First-principles data

AgBO2 [Cc]; HSE06; unit cell volume (16 atoms) 251.8 Å³; volume per atom 15.74 Å³
Mn4AgAu [#123]; r2SCAN; unit cell volume 93.96 Å³; number of atoms in the cell 6
NiRhPtGe [#69]; r2SCAN; unit cell volume 429.4 Å³; number of formula units Z 8; volume per atom 13.42 Å³
In3GaAl2Sb6 [#8]; PBEsol; unit-cell volume (Z = 2) 759.2 Å³; volume per atom 31.63 Å³
La3FeO5 [#12]; r2SCAN+U; unit cell volume 628.9 Å³; number of formula units Z 4; volume per atom 17.47 Å³
YScN2 [#156]; PBEsol; unit cell volume (Z = 3) 152.7 Å³
BaOs2O6 [P-31m]; HSE06; unit cell volume 136.6 Å³; number of atoms in the cell 9
R-niobium pentoxide; PET-OMat-S (machine-learned potential); unit-cell volume (Z = 2) 205.7 Å³; volume per atom 14.69 Å³
YSc3In2N6 [#25]; PET-MAD-S 1.6+D3(BJ) (machine-learned potential); cell volume (Z = 1) 146.4 Å³; volume per atom 12.20 Å³
RuRh2Ni [#156]; PBEsol; unit-cell volume (4 atoms) 51.23 Å³
HfPt3Cu2Be12 [#44]; PBEsol; unit cell volume (36 atoms) 355.0 Å³
A15 W3Si [#223]; AM05; cell volume (Z = 2) 115.7 Å³; volume per atom 14.46 Å³